{"compound": "CdIn₂GeSb₂As₂", "space_group": "Fmm2, no. 42", "method": "B1WC", "energy of mixing from CdIn2GeAs4 and CdIn2GeSb4 in the I-42m structure [meV/atom]": 24.28}